Computed values

According to DFT-r2SCAN, Pb$_{2}$ZrTiO$_{6}$ (R3m, No. 160) has a mean atomic volume of 13.5 Å^3/atom.